| compound | space group | case | functional | remark | result | lab value |
|---|---|---|---|---|---|---|
| VSbO5 | P4/nmm | - | DFT (r2SCAN) | - | mean electronic dielectric constant ε∞ 4.407; direction-averaged n(0) 2.099 | - |
| La3GaO6 | #148 | - | DFT (PBEsol) | - | calculated density 6.25 g/cm3; ΔE vs. competing phases 118 meV per atom | - |
| C6H15Cl3N3Sc | #11 | - | r2SCAN+rVV10 | - | principal component of the electric field gradient at the scandium site 1.36 ×10²¹ V/m²; η of the EFG at Sc 0.12; Sc quadrupolar coupling magnitude 7.22 MHz; highest Sc NQR frequency 1.54 MHz | - |
| Nb6CN2 | P-31m | (10-10) surface, 9.2 Å film | PET-OMat-S (machine-learned potential) | - | γ_surf 2.38 J/m^2 | - |
| C7H13N3 | #2 | - | hybrid DFT (HSE06) | - | calculated min. direct gap 5.28 eV; calculated band gap including spin-orbit coupling 5.20 eV | - |
| Pd8In2Se | #123 | - | hybrid DFT (HSE06) | - | calculated band-gap energy 0.00 eV | - |
| BaF2(111) (Fm-3m) deposited on Ag2BaS2(0001) (P-3m1) | - | - | r2SCAN+rVV10 with HSE06 band edges | - | valence band offset Ev(BaF2) − Ev(Ag2BaS2) -3.72 eV; conduction band offset Ec(BaF2) − Ec(Ag2BaS2) 3.13 eV | - |
| L1₂-ordered Pt3Ag | - | [111] axis strained uniaxially by +0.75% | DFT (r2SCAN) | - | lattice parameter a 3.976 angstrom; calculated density 18.31 g/cm3; mean NN distance 2.802 angstrom; shortest center-to-vertex distance in the Ag coordination polyhedron 2.802 angstrom; longest Ag bond length in the first coordination shell 2.821 angstrom; average Poisson strain -0.246 % | unstrained Pt3Ag (L1_2, Pm-3m): a = 3.89 Å |
| C18H24Cl2N4O2 | P-1 | - | r2SCAN+rVV10 | - | Cl quadrupolar coupling magnitude 1.72 MHz; highest Cl NQR frequency 0.896 MHz | - |
| TiSnPtSe6 | #149 | under 3 GPa pressure | rVV10 | - | lowest optical phonon frequency at Γ (imaginary shown as negative) -52.76 1/cm | - |
| V5Cr4Ru | P4/mmm | - | DFT (r2SCAN) | - | saturation magnetisation μ_0M_s 0.18 T; spin polarization at EF -63 % | - |
| AgMg2AlTe4 | #121 | Be_Al defect | r2SCAN+rVV10 with HSE06 band edges | - | (0/-) defect level above the top of the valence band 0.47 eV; (0/-) defect level below the bottom of the conduction band 2.20 eV | - |
| Sr2AgO2F2 | #139 | - | DFT (r2SCAN) | - | λ_dip (reflectance) 450 nm; reflectance at the dip 4 % | - |
| CsCrGe2Cl8 | #147 | - | r2SCAN+U+rVV10 | - | occupation n_5p per Cs atom 6.0; barycentre of the filled part of the Cs 5p band referenced to the valence band edge Ev -6.60 eV; occupation n_3d per Cr atom 4.5; barycentre of the filled part of the Cr 3d band referenced to the valence band edge Ev -2.64 eV; occupation n_4s per Ge atom 1.9; barycentre of the filled part of the Ge 4s band referenced to the valence band edge Ev -5.52 eV | - |
| RuVTe3 | #11 | - | r2SCAN+rVV10 | - | energy barrier for interlayer sliding 4.85 meV/Å² | - |
| ErCoGe | #62 | - | DFT (r2SCAN) | - | occupation n_4p per Ge atom 3.2; occupied Ge 4p band centre relative to EF -3.07 eV | - |
| MgFeV(P2O7)2 | #1 | - | r2SCAN+U and HSE06 | signs depend on the cell's orientation | d11 coefficient -0.6 pC/N; d12 coefficient -0.6 pC/N; d13 coefficient 0.8 pC/N; d14 coefficient 2.2 pC/N; d15 coefficient 0.1 pC/N; d16 coefficient -0.5 pC/N | - |
| Er2O2S | P-3m1 | at 600 K | DFT (r2SCAN) | - | median mean free path of heat carriers 27 nm; median group velocity vg of the heat carriers 2.6 km s⁻¹; median heat-carrier lifetime 10 ps | - |
| MgGeSb2 | #122 | Sb_Ge defect | r2SCAN+rVV10 with HSE06 band edges | - | (+/0) defect level above the top of the valence band 0.77 eV; (+/0) defect level below the bottom of the conduction band 0.22 eV; (0/-) defect level above the top of the valence band 0.83 eV; (0/-) defect level below the bottom of the conduction band 0.16 eV | - |
| InBi | #225 | - | hybrid DFT (HSE06) | - | calculated band-gap energy 0.00 eV | - |
| Y3Al5O12(110) (Ia-3d) deposited on GeO2(100) (P42/mnm) | - | - | r2SCAN+rVV10 with HSE06 band edges | - | valence band offset Ev(Y3Al5O12) − Ev(GeO2) 2.14 eV; conduction band offset Ec(Y3Al5O12) − Ec(GeO2) 4.63 eV | - |
| Ca2NbNi3As4 | #115 | - | DFT (r2SCAN) | - | Drude plasma energy ħΩ_p 3.06 eV; RMS Fermi velocity 3.48 ×10⁵ m/s; ρ·λ 20.3 ×10⁻¹⁶ Ω m²; smallest principal plasma frequency 1.63 eV; ωp,max 3.56 eV; ρλ along the most favorable axis 15.4 ×10⁻¹⁶ Ω m² | - |
| Ag6Au2Sb | Immm | - | DFT (r2SCAN) | - | σ_abs/V for a small spherical nanoparticle in water at λ = 400–700 nm 20 μm²/μm³; σ_abs/V for a small spherical nanoparticle in water at λ = 700–1350 nm 2.8 μm²/μm³ | - |
| LaCo2C2 | #139 | - | DFT (r2SCAN) | - | occupation n_5d per La atom 2.0; occupation n_4f per La atom 0.2; occupied La 4f band centre relative to EF -2.10 eV; occupation n_3d per Co atom 7.7; occupied Co 3d band centre relative to EF -2.98 eV; occupation n_2p per C atom 3.3 | - |
| ilmenite-type LiNbO3 | - | shear strain of +4.5% between the [1-100] and [11-20] directions | PET-OMat-S (machine-learned potential) | - | lowest optical phonon frequency at Γ (imaginary shown as negative) 143.4 1/cm | - |
| La2NiPtO6 | C2/m | - | r2SCAN+U | - | E_above_hull 12 meV per atom; calculated density 8.39 g/cm3; formation enthalpy with spin-orbit coupling -2.461 eV atom⁻¹ | - |
| BeFe2Br8 | #1 | - | r2SCAN+U+rVV10 | - | E_above_hull 60 meV per atom; calculated density 3.85 g/cm3 | - |
| Sc2O3(110) (Ia-3) covered by BN(110) (F-43m) | - | - | r2SCAN+rVV10 | - | work per unit area to separate the interface into two free surfaces 1.88 J/m^2; minimum atom–atom distance between film and substrate 1.49 angstrom; interface dipole 2.69 eV | - |
| TaRhIrPd | #47 | - | DFT (r2SCAN) | - | electronic density of states N(EF) with SO coupling 0.76 per eV per atom | - |
| BaYInO4 | #14 | - | DFT (r2SCAN) | - | rate of change of the band gap with pressure 62.3 meV/GPa; calculated change in band gap per unit volumetric strain -7.81 eV; calculated change in the smallest direct energy gap per unit volumetric strain -7.81 eV; bulk modulus of elasticity 125 GPa | - |
| Ca5Zn2In | #140 | - | DFT (r2SCAN) | - | saturation magnetisation μ_0M_s 0.003 T; spin polarization at EF -22 % | - |
| Mg2Fe2Ge2N | #12 | - | DFT (r2SCAN) | - | calculated density 5.20 g/cm3; ΔE vs. competing phases 176 meV per atom; E_coh 3.83 eV atom⁻¹; electronic DOS g(EF) 0.27 per eV per atom | - |